Calculated properties

Within DFT-r2SCAN, Y$_3$Ag [Pnma] is found to have a field gradient Vzz (Ag) of 6.35 ×10²¹ V/m² and a field gradient's asymmetry (Ag) of 0.22.